Calculated properties

1. zirconium niobium aluminum carbide Zr3NbAl2C2 (P3m1, #156): r²SCAN reflectivity (450 nm) 47 %, reflectivity (550 nm) 43 %, reflectivity (633 nm) 46 %, reflectivity (650 nm) 47 %
2. palladium aluminum selenide Pd6AlSe2 (I4mm, #107): r²SCAN reflectivity (450 nm) 60 %, reflectivity (550 nm) 64 %, reflectivity (633 nm) 66 %, reflectivity (650 nm) 66 %
3. CaLaAgAl intermetallic (F-43m, #216): r²SCAN reflectivity (450 nm) 58 %, reflectivity (550 nm) 59 %, reflectivity (633 nm) 54 %, reflectivity (650 nm) 54 %
4. YMnCoC2 (I-4m2): r²SCAN reflectivity (450 nm) 41 %, reflectivity (550 nm) 50 %, reflectivity (633 nm) 52 %, reflectivity (650 nm) 52 %
5. L12 Ti3Al: r²SCAN reflectivity (450 nm) 52 %, reflectivity (550 nm) 58 %, reflectivity (633 nm) 57 %, reflectivity (650 nm) 57 %
6. La2Au3Ga5 intermetallic (Ibam, #72): r²SCAN reflectivity (450 nm) 50 %, reflectivity (550 nm) 52 %, reflectivity (633 nm) 54 %, reflectivity (650 nm) 54 %
7. LaPdO3 (Pnma): r²SCAN reflectivity (450 nm) 23 %, reflectivity (550 nm) 35 %, reflectivity (633 nm) 41 %, reflectivity (650 nm) 40 %
8. Ca3Au2In3 (P-62m): r²SCAN reflectivity (450 nm) 57 %, reflectivity (550 nm) 62 %, reflectivity (633 nm) 69 %, reflectivity (650 nm) 70 %
9. Ca2Pt2Zn3Ga intermetallic (Cm, #8): r²SCAN reflectivity (450 nm) 51 %, reflectivity (550 nm) 62 %, reflectivity (633 nm) 66 %, reflectivity (650 nm) 66 %
10. Hf2NiAu3Al2 intermetallic (P3m1, #156): r²SCAN reflectivity (450 nm) 46 %, reflectivity (550 nm) 46 %, reflectivity (633 nm) 44 %, reflectivity (650 nm) 44 %
11. Ba2Ag3Sn6 intermetallic (P-62m, #189): r²SCAN reflectivity (450 nm) 61 %, reflectivity (550 nm) 58 %, reflectivity (633 nm) 62 %, reflectivity (650 nm) 62 %
12. La3ZnO (Imma): r²SCAN+rVV10 reflectivity (450 nm) 59 %, reflectivity (550 nm) 65 %, reflectivity (633 nm) 62 %, reflectivity (650 nm) 61 %
13. Y8CAs3Te3 (R-3m, #166): r²SCAN+rVV10 reflectivity (450 nm) 31 %, reflectivity (550 nm) 28 %, reflectivity (633 nm) 22 %, reflectivity (650 nm) 22 %
14. PdCuGe (C2/m): r²SCAN reflectivity (450 nm) 55 %, reflectivity (550 nm) 60 %, reflectivity (633 nm) 62 %, reflectivity (650 nm) 62 %
15. Bi3Te2Se (P-3m1, #164): r²SCAN+rVV10 reflectivity (450 nm) 71 %, reflectivity (550 nm) 66 %, reflectivity (633 nm) 62 %, reflectivity (650 nm) 61 %
16. W5RhIr4 (P4/mmm): r²SCAN reflectivity (450 nm) 59 %, reflectivity (550 nm) 58 %, reflectivity (633 nm) 59 %, reflectivity (650 nm) 59 %
17. calcium mercury antimonide Ca2HgSb (Amm2, #38): r²SCAN+rVV10 reflectivity (450 nm) 40 %, reflectivity (550 nm) 46 %, reflectivity (633 nm) 42 %, reflectivity (650 nm) 41 %
18. europium neptunium phosphide EuNpP2 (R-3m, #166): r²SCAN reflectivity (450 nm) 34 %, reflectivity (550 nm) 31 %, reflectivity (633 nm) 34 %, reflectivity (650 nm) 35 %
19. yttrium bismuth antimonide Y2BiSb (I4_1/amd, #141): r²SCAN+rVV10 reflectivity (450 nm) 40 %, reflectivity (550 nm) 40 %, reflectivity (633 nm) 40 %, reflectivity (650 nm) 40 %
20. SrAu5Ga (I-4m2): r²SCAN reflectivity (450 nm) 55 %, reflectivity (550 nm) 69 %, reflectivity (633 nm) 65 %, reflectivity (650 nm) 64 %
21. zirconium molybdenum germanide ZrMoGe (Pnma, #62): r²SCAN reflectivity (450 nm) 51 %, reflectivity (550 nm) 52 %, reflectivity (633 nm) 52 %, reflectivity (650 nm) 52 %
22. TiTaVIr intermetallic (F-43m, #216): r²SCAN reflectivity (450 nm) 59 %, reflectivity (550 nm) 61 %, reflectivity (633 nm) 60 %, reflectivity (650 nm) 60 %
23. tin antimonide Sn4Sb3 (R-3m, #166): r²SCAN+rVV10 reflectivity (450 nm) 85 %, reflectivity (550 nm) 84 %, reflectivity (633 nm) 82 %, reflectivity (650 nm) 82 %
24. Ba2Pd6BSb (R-3m, #166): r²SCAN reflectivity (450 nm) 40 %, reflectivity (550 nm) 48 %, reflectivity (633 nm) 52 %, reflectivity (650 nm) 51 %